{"compound": "TaFeTe₂", "space_group": "P2₁/c", "method": "r2SCAN+rVV10", "electrons per atom (filled shells, Fe 3d)": 6.8, "band centre from the Fermi level (filled shells, Fe 3d) [eV]": -2.65, "electrons per atom (filled shells, Ta 5d)": 4.2, "band centre from the Fermi level (filled shells, Ta 5d) [eV]": -2.75, "electrons per atom (filled shells, Te 5s)": 1.8, "band centre from the Fermi level (filled shells, Te 5s) [eV]": -11.91}
{"compound": "In₂AgY₆", "space_group": "P4₂/mnm", "method": "r2SCAN meta-GGA", "electrons per atom (filled shells, In 5p)": 2.6, "band centre from the Fermi level (filled shells, In 5p) [eV]": -1.79}
{"compound": "Bi₂RhTi₄", "space_group": "I4/mcm", "method": "r2SCAN meta-GGA", "electrons per atom (filled shells, Ti 3d)": 2.9, "band centre from the Fermi level (filled shells, Ti 3d) [eV]": -1.65, "electrons per atom (filled shells, Rh 4d)": 8.2, "band centre from the Fermi level (filled shells, Rh 4d) [eV]": -3.61, "electrons per atom (filled shells, Bi 6s)": 1.7, "band centre from the Fermi level (filled shells, Bi 6s) [eV]": -11.37}
{"compound": "Bi₁₂Pt₄Sr", "space_group": "Im-3", "method": "r2SCAN+rVV10", "electrons per atom (filled shells, Pt 5d)": 9.0, "band centre from the Fermi level (filled shells, Pt 5d) [eV]": -3.70, "electrons per atom (filled shells, Bi 6s)": 1.9, "band centre from the Fermi level (filled shells, Bi 6s) [eV]": -11.14, "electrons per atom (filled shells, Bi 6p)": 3.2, "band centre from the Fermi level (filled shells, Bi 6p) [eV]": -3.15}
{"compound": "GaRuNiV", "space_group": "F-43m", "method": "r2SCAN meta-GGA", "electrons per atom (filled shells, V 3d)": 3.8, "band centre from the Fermi level (filled shells, V 3d) [eV]": -2.30, "electrons per atom (filled shells, Ni 3d)": 8.8, "band centre from the Fermi level (filled shells, Ni 3d) [eV]": -2.73, "electrons per atom (filled shells, Ru 4d)": 7.5, "band centre from the Fermi level (filled shells, Ru 4d) [eV]": -2.94}
{"compound": "Zn₂SrGeSi", "space_group": "I4mm", "method": "r2SCAN meta-GGA", "electrons per atom (filled shells, Zn 3d)": 10, "band centre from the Fermi level (filled shells, Zn 3d) [eV]": -8.01, "electrons per atom (filled shells, Ge 4s)": 1.6, "band centre from the Fermi level (filled shells, Ge 4s) [eV]": -9.22, "electrons per atom (filled shells, Ge 4p)": 3.9, "band centre from the Fermi level (filled shells, Ge 4p) [eV]": -3.30}
{"compound": "Sn₃Ag₂YSe₆", "space_group": "C2/m", "method": "r2SCAN+rVV10", "electrons per atom (filled shells, Ag 4d)": 9.8, "band centre from the Fermi level (filled shells, Ag 4d) [eV]": -3.84, "electrons per atom (filled shells, Y 4d)": 1.8, "electrons per atom (filled shells, Sn 5s)": 1.8, "band centre from the Fermi level (filled shells, Sn 5s) [eV]": -5.94, "electrons per atom (filled shells, Sn 5p)": 1.7}
{"compound": "KTb(C₂O₄)(SO₄)·H₂O", "space_group": "P2₁/c", "method": "r2SCAN+rVV10", "electrons per atom (filled shells, C 2p)": 1.8, "band centre from the valence band top (filled shells, C 2p) [eV]": -6.51, "electrons per atom (filled shells, S 3p)": 1.2, "band centre from the valence band top (filled shells, S 3p) [eV]": -5.87, "electrons per atom (filled shells, O 2p)": 4.8, "band centre from the valence band top (filled shells, O 2p) [eV]": -3.06}
{"compound": "TlNF", "space_group": "P2₁/c", "method": "r2SCAN+rVV10", "electrons per atom (filled shells, F 2p)": 5.6, "band centre from the valence band top (filled shells, F 2p) [eV]": -2.48}
{"compound": "Cu2AsTe4", "space_group": "P-42m", "method": "r2SCAN+rVV10", "electrons per atom (filled shells, Cu 3d)": 9.7, "band centre from the Fermi level (filled shells, Cu 3d) [eV]": -2.82, "electrons per atom (filled shells, As 4s)": 1.7, "band centre from the Fermi level (filled shells, As 4s) [eV]": -11.90, "electrons per atom (filled shells, As 4p)": 3.1, "band centre from the Fermi level (filled shells, As 4p) [eV]": -4.68}
{"compound": "Cu₂Ge₃O₈", "space_group": "C2/m", "method": "r2SCAN+U", "electrons per atom (filled shells, Cu 3d)": 9.2, "band centre from the valence band top (filled shells, Cu 3d) [eV]": -3.18, "electrons per atom (filled shells, Ge 4s)": 0.6, "band centre from the valence band top (filled shells, Ge 4s) [eV]": -7.84, "electrons per atom (filled shells, Ge 4p)": 0.9, "band centre from the valence band top (filled shells, Ge 4p) [eV]": -4.79}
{"compound": "Li2Ba4Cd3As6", "space_group": "Cmcm", "method": "r2SCAN+rVV10", "electrons per atom (filled shells, Ba 5p)": 6.0, "band centre from the valence band top (filled shells, Ba 5p) [eV]": -13.31, "electrons per atom (filled shells, Cd 4d)": 10, "band centre from the valence band top (filled shells, Cd 4d) [eV]": -8.77, "electrons per atom (filled shells, As 4s)": 1.8, "band centre from the valence band top (filled shells, As 4s) [eV]": -10.09}
{"compound": "Ni₂BaAs₄", "space_group": "Fddd", "method": "r2SCAN meta-GGA", "electrons per atom (filled shells, Ba 5p)": 6.0, "band centre from the Fermi level (filled shells, Ba 5p) [eV]": -13.75, "electrons per atom (filled shells, Ni 3d)": 8.9, "band centre from the Fermi level (filled shells, Ni 3d) [eV]": -2.09, "electrons per atom (filled shells, As 4s)": 1.7, "band centre from the Fermi level (filled shells, As 4s) [eV]": -11.46}
{"compound": "Ga₂RhBa", "space_group": "Pmmn", "method": "r2SCAN meta-GGA", "electrons per atom (filled shells, Ba 5p)": 5.9, "band centre from the Fermi level (filled shells, Ba 5p) [eV]": -13.79, "electrons per atom (filled shells, Rh 4d)": 8.5, "band centre from the Fermi level (filled shells, Rh 4d) [eV]": -2.31, "electrons per atom (filled shells, Ga 4s)": 1.2, "band centre from the Fermi level (filled shells, Ga 4s) [eV]": -6.41}
{"compound": "NaErGeO4", "space_group": "Pnma", "method": "r2SCAN meta-GGA", "electrons per atom (filled shells, O 2p)": 5.0, "band centre from the valence band top (filled shells, O 2p) [eV]": -1.65}
{"compound": "ZnCu₂Ca₈", "space_group": "Cm", "method": "r2SCAN meta-GGA", "electrons per atom (filled shells, Cu 3d)": 9.9, "band centre from the Fermi level (filled shells, Cu 3d) [eV]": -2.94, "electrons per atom (filled shells, Zn 3d)": 10, "band centre from the Fermi level (filled shells, Zn 3d) [eV]": -7.14}
{"compound": "JDF-L1 (Na₂TiSi₄O₁₁·2H₂O)", "method": "r2SCAN meta-GGA", "electrons per atom (filled shells, O 2p)": 5.1, "band centre from the valence band top (filled shells, O 2p) [eV]": -2.57}
{"compound": "YRbCs₂F₆", "space_group": "Fm-3m", "method": "r2SCAN meta-GGA", "electrons per atom (filled shells, F 2p)": 5.7, "band centre from the valence band top (filled shells, F 2p) [eV]": -0.52}
{"compound": "La6SiSb2Se3", "space_group": "C2/m", "method": "r2SCAN+rVV10", "electrons per atom (filled shells, La 5d)": 2.0, "electrons per atom (filled shells, La 4f)": 0.2, "band centre from the Fermi level (filled shells, La 4f) [eV]": -2.04, "electrons per atom (filled shells, Si 3p)": 3.0, "band centre from the Fermi level (filled shells, Si 3p) [eV]": -1.30, "electrons per atom (filled shells, Sb 5s)": 1.5}
{"compound": "Ga₃PtRu₂Sc₃", "space_group": "P-62m", "method": "r2SCAN meta-GGA", "electrons per atom (filled shells, Ga 4s)": 1.2, "band centre from the Fermi level (filled shells, Ga 4s) [eV]": -6.77, "electrons per atom (filled shells, Ga 4p)": 2.2, "band centre from the Fermi level (filled shells, Ga 4p) [eV]": -3.09}
{"compound": "C₂₄H₂₂CuN₄O₈", "space_group": "P-1", "method": "r2SCAN+rVV10", "electrons per atom (filled shells, C 2p)": 2.7, "band centre from the valence band top (filled shells, C 2p) [eV]": -5.26, "electrons per atom (filled shells, O 2p)": 4.7, "band centre from the valence band top (filled shells, O 2p) [eV]": -4.05}
{"compound": "Rh₆CaSbAs₃", "space_group": "P-6m2", "method": "r2SCAN meta-GGA", "electrons per atom (filled shells, As 4s)": 1.6, "band centre from the Fermi level (filled shells, As 4s) [eV]": -12.20, "electrons per atom (filled shells, As 4p)": 3.5, "band centre from the Fermi level (filled shells, As 4p) [eV]": -4.64}
{"compound": "MnGeO", "space_group": "Pmn2₁", "method": "r2SCAN meta-GGA", "electrons per atom (filled shells, O 2p)": 5.1, "band centre from the Fermi level (filled shells, O 2p) [eV]": -5.45}
{"compound": "ScMg₂PN₄", "space_group": "Pmn2₁", "method": "r2SCAN meta-GGA", "electrons per atom (filled shells, Sc 3d)": 1.4, "band centre from the valence band top (filled shells, Sc 3d) [eV]": -2.34, "electrons per atom (filled shells, P 3p)": 1.2, "band centre from the valence band top (filled shells, P 3p) [eV]": -4.79, "electrons per atom (filled shells, N 2p)": 4.6, "band centre from the valence band top (filled shells, N 2p) [eV]": -2.36}
{"compound": "Sc4Pd4Pt5", "space_group": "I4/m", "method": "r2SCAN meta-GGA", "electrons per atom (filled shells, Sc 3d)": 1.8, "band centre from the Fermi level (filled shells, Sc 3d) [eV]": -2.97, "electrons per atom (filled shells, Pd 4d)": 9.3, "band centre from the Fermi level (filled shells, Pd 4d) [eV]": -2.91, "electrons per atom (filled shells, Pt 5d)": 9.0, "band centre from the Fermi level (filled shells, Pt 5d) [eV]": -3.46}
{"compound": "WAlYO₆", "space_group": "P-31c", "method": "r2SCAN meta-GGA", "electrons per atom (filled shells, O 2p)": 4.9, "band centre from the valence band top (filled shells, O 2p) [eV]": -2.11}
{"compound": "PtPd₁₂Mg₃", "space_group": "P4/mmm", "method": "r2SCAN meta-GGA", "electrons per atom (filled shells, Pd 4d)": 9.4, "band centre from the Fermi level (filled shells, Pd 4d) [eV]": -2.57, "electrons per atom (filled shells, Pt 5d)": 9.0, "band centre from the Fermi level (filled shells, Pt 5d) [eV]": -2.72}
{"compound": "BaNa₂Si₂O₆", "space_group": "P2₁", "method": "r2SCAN meta-GGA", "electrons per atom (filled shells, Ba 5p)": 5.9, "band centre from the valence band top (filled shells, Ba 5p) [eV]": -10.06, "electrons per atom (filled shells, Si 3p)": 0.9, "band centre from the valence band top (filled shells, Si 3p) [eV]": -3.81, "electrons per atom (filled shells, O 2p)": 5.2, "band centre from the valence band top (filled shells, O 2p) [eV]": -2.01}
{"compound": "Eu3TaAs3O", "space_group": "Pnma", "method": "r2SCAN+rVV10", "electrons per atom (filled shells, As 4s)": 1.5, "band centre from the Fermi level (filled shells, As 4s) [eV]": -10.91, "electrons per atom (filled shells, As 4p)": 3.8, "band centre from the Fermi level (filled shells, As 4p) [eV]": -2.80, "electrons per atom (filled shells, O 2p)": 4.7, "band centre from the Fermi level (filled shells, O 2p) [eV]": -6.20}
{"compound": "Fe₂CaSrAs₂F₂", "space_group": "P4mm", "method": "r2SCAN meta-GGA", "electrons per atom (filled shells, Fe 3d)": 6.7, "band centre from the valence band top (filled shells, Fe 3d) [eV]": -3.00, "electrons per atom (filled shells, As 4s)": 1.7, "band centre from the valence band top (filled shells, As 4s) [eV]": -11.49, "electrons per atom (filled shells, As 4p)": 4.4, "band centre from the valence band top (filled shells, As 4p) [eV]": -3.34}
{"compound": "Y2RhPt3In2", "space_group": "P3m1", "method": "r2SCAN meta-GGA", "electrons per atom (filled shells, In 5s)": 1.2, "band centre from the Fermi level (filled shells, In 5s) [eV]": -6.20, "electrons per atom (filled shells, In 5p)": 2.0, "band centre from the Fermi level (filled shells, In 5p) [eV]": -3.37}
{"compound": "La4Ni3Zn", "space_group": "Pmm2", "method": "r2SCAN meta-GGA", "electrons per atom (filled shells, Zn 3d)": 9.9, "band centre from the Fermi level (filled shells, Zn 3d) [eV]": -7.34}